Calculated properties

| compound | space group | functional | remark | result |
|---|---|---|---|---|
| SrCaYBiO6 | P-1 | r2SCAN | - | unit cell volume 286.8 Å³; number of atoms in the cell 20 |
| LiZn₂GaS₄ | Pmn2₁ | r²SCAN+rVV10 | - | cell volume V 312.0 Å³; number of formula units Z 2; volume per atom 19.50 Å³ |
| Zn₃Ru₈Te₁₉ | Pmn2₁ | r²SCAN+rVV10 | - | unit cell volume 1418 Å³; number of atoms in the cell 60 |
| ilmenite-type MnSnO3 | R-3 | HSE06 | - | cell volume (hexagonal axes) 360.9 Å³; number of atoms in the cell 30 |
| L12 YPd₃ | - | B3LYP | - | cell volume (4 atoms) 72.40 Å³; volume per atom 18.10 Å³ |
| Tb₂Mn₃Ge₅ | Ibam | PBE | - | volume of the conventional unit cell 682.4 Å³; number of formula units Z 4 |
| Mo₄S₄Se₃Te | P3m1 | PBE+D3(BJ) | - | cell volume 227.1 Å³; number of formula units Z 1 |
| Ag3Sn | P63/mmc | PBEsol | - | unit cell volume (8 atoms) 145.4 Å³ |
| L12 Pt₃Mn | - | PET-OMat-S (machine-learned potential) | - | cell volume V (4 atoms) 60.36 Å³ |
| Rb2Sc2Bi2Te | I4/mmm | r2SCAN | - | unit cell volume (14 atoms) 542.1 Å³ |
| monoclinic lithium carbonate | - | HSE06 | - | conventional cell volume 234.7 Å³; number of atoms in the cell 24 |
| Sc2AlInN4 | Pmm2 | PET-OMAD-S (machine-learned potential) | - | cell volume V 86.95 Å³; number of formula units Z 1 |
| HfSn₃O₈ | P4̄2m | SevenNet-0 (machine-learned potential) | - | unit cell volume 141.8 Å³; number of atoms in the cell 12; volume per atom 11.82 Å³ |
| Nb₂Pt | I4/mcm | PBEsol | - | unit cell volume 208.1 Å³; number of atoms in the cell 12 |
| Hf4Zr3ScSi4Ge4 | Cm | SevenNet-l3i5 (machine-learned potential) | - | unit-cell volume 581.2 Å³; number of atoms in the cell 32 |
| Pd(OH)₂ | P3̄m1 | r²SCAN+rVV10 | - | volume of the conventional unit cell (5 atoms) 43.90 Å³; volume per atom 8.780 Å³ |
| LaRuOsSi₂ | P4/nmm | r2SCAN | - | cell volume V (10 atoms) 176.8 Å³; volume per atom 17.68 Å³ |
| Tl2CuHgBr5 | Cmc21 | r²SCAN+rVV10 | - | volume of the unit cell 1052 Å³; number of atoms in the cell 36 |
| Sn₂ZrTiO₆ | P4mm | MACE-MPA-0 (machine-learned potential) | doubtful: it relaxed to a cell whose proportions differ from the given one's by over 8% | cell volume V (10 atoms) 150.2 Å³ |
| BiSbTe₃ | R3m | PBE+D3(BJ) | - | cell volume (hexagonal axes) 487.8 Å³; number of formula units Z 3; volume per atom 32.52 Å³ |
| K₂AgIO₆ | Cmmm | r2SCAN | - | cell volume (Z = 2) 289.6 Å³ |
| CsPt₂Te₃ | R3̄m | PET-OMat-S+D3(BJ) (machine-learned potential) | - | unit cell volume (hexagonal axes, 36 atoms) 1154 Å³; volume per atom 32.07 Å³ |
| YCd₂PO₆ | R3̄ | r2SCAN | - | volume of the conventional unit cell (hexagonal axes, 30 atoms) 336.1 Å³ |
| Zr3TaFe2B | Fd-3m | PBE | - | unit-cell volume 1873 Å³; number of formula units Z 16 |